DFT results

Sc6Rh5Ge [Immm, #71], (0 0 1) slab, 13.7 Å thick film | HSE03 | E_vac − EF 3.77 eV